Computed values

Ba1 Ga2 Sb2 (space group Pnma, #62), (100) surface, Sb termination above Ga, from the bulk band edges
functional: HSE06 hybrid DFT
surface electron affinity χ: 4.23 eV

O22 Sn5 W8 (space group P6₃/m, #176), temperature: 300, mass of: Sn, mass: 300.0
functional: Boltzmann equation in r²SCAN, with Sn's mass set to 300
wave-like tunneling fraction of the lattice thermal conductivity at room temperature from the Boltzmann transport equation in r2SCAN with the mass of one element altered: 11.40 %
Γ_4ph/Γ_total of heat-carrying phonons at room temperature (r2SCAN, BTE, mass of one element changed): 12.4 %
phonon mean free path at 50% cumulative lattice thermal conductivity at room temperature (BTE, r2SCAN, one element's mass changed): 73.1 nm
a-axis lattice thermal conductivity κ_lat at room temperature with mass substitution on one element (r2SCAN, phonon BTE): 2.67 W m⁻¹ K⁻¹
κL along b at room temperature (r2SCAN, phonon BTE, modified mass for one element): 2.67 W m⁻¹ K⁻¹
phonon thermal conductivity in the c direction at room temperature from the BTE with r2SCAN force constants and one element assigned a different mass: 2.39 W m⁻¹ K⁻¹

Ba2 Ga1 Ge3 Pt4 (space group P-4m2, #115)
functional: r2SCAN meta-GGA
Fermi-level density of states g(EF) in the presence of SOC: 0.61 per eV per atom

O5 P2 (space group Pnma, #62), (112) surface
functional: r2SCAN meta-GGA
γ_surf: 0.47 J/m^2

Zn2MnO3 (space group Cc)
functional: r²SCAN+U
energy above the convex hull: 19 meV atom⁻¹
ρ_calc: 5.26 g cm⁻³

Ge1 I6 Tl1 Y1 (space group P312, #149)
functional: r2SCAN meta-GGA
ρ_calc: 4.741 g cm⁻³
mean nearest-neighbour distance: 3.067 Å
cell length a: 7.762 Å
length of lattice vector c: 7.567 Å
mean distance between the iodine site and the 2 closest atoms: 3.023 Å

Ti(SO4)(OH)2 (space group P21/c)
functional: r2SCAN meta-GGA
ρ_calc: 2.42 g cm⁻³
E_coh per atom: 4.77 eV per atom
lab value: Ti(SO4)(OH)2 (orthorhombic): density 2.71 g/cm³ (298 K)

N1 Ti1 V2 (space group P4/nmm, #129)
functional: r2SCAN meta-GGA
mean Ti Bader volume: 8.7 Å³
mean V Bader volume: 13.6 Å³
mean N Bader volume: 11.1 Å³